Calculated properties

- WSeTe [C2/m]: r2SCAN+D3(BJ) electronic DOS in a window of about ±0.2 eV centered on the Fermi energy 0.223 states/eV per atom
- Sc6O [P-31m]: r2SCAN-L electronic DOS in a window of about ±0.2 eV centered on the Fermi energy 1.505 states/eV per atom
- W7Ta [Immm]: rev-vdW-DF2 electronic DOS in a window of about ±0.2 eV centered on the Fermi energy 0.370 states/eV per atom
- ordered NbW0.5Mo0.5, (110)-oriented slab, thickness ~9 Å, Cu replacing the outermost Mo atoms: GGA-PBEsol electronic DOS in a window of about ±0.2 eV centered on the Fermi energy 0.753 states/eV per atom
- TiHfBS [R3m]: LDA electronic DOS in a window of about ±0.2 eV centered on the Fermi energy 0.472 states/eV per atom, ⟨vF⟩ 3.729 10⁵ m/s
- Au2NpSi2 [I4/mmm]: HSE electronic DOS in a window of about ±0.2 eV centered on the Fermi energy 0.176 states/eV per atom, spin polarisation near the Fermi level 0.55 %, maximum local spin moment 3.785 μB
- Pd2LaCaAs2 [P-3m1]: BEEF-vdW electronic DOS in a window of about ±0.2 eV centered on the Fermi energy 0.274 states/eV per atom
- NaRuPb2O6 [R3]: PBEsol+SOC electronic DOS in a window of about ±0.2 eV centered on the Fermi energy 0.341 states/eV per atom, maximum local spin moment 0.948 μB, maximum on-site orbital magnetic moment (absolute value) 0.026 μB
- CrRu2Rh6 [C2/m]: r2SCAN+rVV10 electronic DOS in a window of about ±0.2 eV centered on the Fermi energy 1.058 states/eV per atom
- Zr3Zn [Pmm2]: LDA (VWN) (remark: doubtful: the average over energy may be far from the value at the Fermi level itself, and can even change the other way) electronic DOS in a window of about ±0.2 eV centered on the Fermi energy 1.099 states/eV per atom
- Al2Zn4Ba2SiGe [Amm2]: vdW-DF3-opt2 electronic DOS in a window of about ±0.2 eV centered on the Fermi energy 0.370 states/eV per atom
- SnPd5Se2 [I4/mmm]: rVV10 electronic DOS in a window of about ±0.2 eV centered on the Fermi energy 0.455 states/eV per atom, shear modulus (VRH average) 30.31 GPa, VRH-averaged elastic modulus E 77.85 GPa, elastic constant C11 117.5 GPa, elastic constant C12 58.94 GPa, elastic constant C13 42.17 GPa
- Ni2H (10-11) surface [P-3m1], 9.6 Å thick film: r²SCAN electronic DOS in a window of about ±0.2 eV centered on the Fermi energy 0.872 states/eV per atom, spin polarisation near the Fermi level -60.83 %, maximum local spin moment 0.810 μB
- Zr3S4Te2 [C2/m]: r2SCAN+D3(BJ) electronic DOS in a window of about ±0.2 eV centered on the Fermi energy 0.125 states/eV per atom
- SnTaZrSe6 [P3m1]: HSE electronic DOS in a window of about ±0.2 eV centered on the Fermi energy 0.251 states/eV per atom
- ZnAgCu2 [P4/mmm]: r²SCAN electronic DOS in a window of about ±0.2 eV centered on the Fermi energy 0.277 states/eV per atom
- Ga3Ni2Pt [P4/mmm]: r2SCAN+rVV10 electronic DOS in a window of about ±0.2 eV centered on the Fermi energy 0.411 states/eV per atom
- Al2MnV [P4/mmm]: LDA electronic DOS in a window of about ±0.2 eV centered on the Fermi energy 0.661 states/eV per atom, spin polarisation near the Fermi level -19.05 %, maximum local spin moment 1.929 μB
- AlPt2ScCa [I-4m2]: GGA-PBEsol electronic DOS in a window of about ±0.2 eV centered on the Fermi energy 0.543 states/eV per atom, shear modulus (VRH average) 26.70 GPa, VRH-averaged elastic modulus E 73.75 GPa, elastic constant C11 119.0 GPa, elastic constant C12 89.61 GPa, elastic constant C13 87.28 GPa
- Sc4FeZn [P4/mmm], on the lattice of Ti4FeZn: GGA-PBEsol electronic DOS in a window of about ±0.2 eV centered on the Fermi energy 1.205 states/eV per atom
- AlAgMg2 [P63/mmc], lattice parameters set to Mg2CuAl values: HSE electronic DOS in a window of about ±0.2 eV centered on the Fermi energy 0.210 states/eV per atom
- ordered Ta0.8Nb0.2Mo [P4/mmm], strained +2.25% in shear between [100] and [001]: SCAN electronic DOS in a window of about ±0.2 eV centered on the Fermi energy 0.621 states/eV per atom
- Sn5Si2C [P3m1]: GGA-PBEsol electronic DOS in a window of about ±0.2 eV centered on the Fermi energy 0.270 states/eV per atom
- VS2 [P42/mnm], +2.25% shear strain between [001] and [110]: LDA electronic DOS in a window of about ±0.2 eV centered on the Fermi energy 0.869 states/eV per atom